- Ta2CN [Pmmm, #47]: DFT (PBE) unit cell volume 176.8 Å³, number of formula units Z 4, volume per atom 11.05 Å³
- MoPAs [Cmc2_1, #36]: DFT-LDA cell volume V (Z = 4) 182.5 Å³
- MgVO3 [Cmcm, #63]: MACE-MPA-0 (machine-learned potential) conventional cell volume (20 atoms) 292.1 Å³, volume per atom 14.60 Å³
- Li2SrIr3 [P6/mmm, #191]: r2SCAN meta-GGA conventional cell volume (Z = 1) 101.9 Å³